Within HISS, CsZn4BiAs2 (space group P4/mmm) (-1% uniaxial strain along [001]) is found to have a min. optical phonon freq. at Γ (imag. as negative) of -32.77 cm-1.

Ca₄Pt (space group No. 221) was studied in LDA, where its min. optical phonon freq. at Γ (imag. as negative) equals 61.63 cm-1.

Within PET-OMAD-S (machine-learned potential), SrMgZn₂Ga₂ (space group No. 164) is found to have a min. optical phonon freq. at Γ (imag. as negative) of 62.63 cm-1.

Within PBEsol, MoC (molybdenum monocarbide) (space group No. 63) (at 4 GPa) is found to have a min. optical phonon freq. at Γ (imag. as negative) of 137.4 cm-1.